[GGA-PBE] AgTaF6 (P42/mcm): conventional cell volume = 256.0 Å³, number of atoms in the cell = 16